Calculations on CaAgO2 (Pmma) with r²SCAN yield a volume of the conventional unit cell (Z = 2) of 106.4 Å³ and a volume per atom of 13.30 Å³. With GGA-PBEsol, we obtain for InAlN2 (R3m) a volume of the conventional unit cell (hexagonal axes) of 154.7 Å³ and a number of formula units Z of 3. Calculations on In₄P₃As (P3m1) with GGA-PBEsol yield a volume of the conventional unit cell of 208.3 Å³ and a number of formula units Z of 1. Calculations on Mo₆AgPt (Pm3̄) with GGA-PBEsol yield a volume of the conventional unit cell (Z = 1) of 122.8 Å³. With r2SCAN+rVV10, we obtain for MgSb₂ (Immm) a volume of the conventional unit cell of 310.3 Å³ and a number of atoms in the cell of 12. With GGA-PBEsol, we obtain for Y₄Mg₆Si₃Ge (P1) a volume of the conventional unit cell of 303.3 Å³ and a number of atoms in the cell of 14. With r²SCAN, we obtain for Ti8Ge (P-62m) a volume of the conventional unit cell of 152.5 Å³ and a number of formula units Z of 1. With PET-OMAD-S (machine-learned potential), we obtain for PtZnSn₂ (P3̄m1) a volume of the conventional unit cell (4 atoms) of 83.02 Å³ and a volume per atom of 20.76 Å³.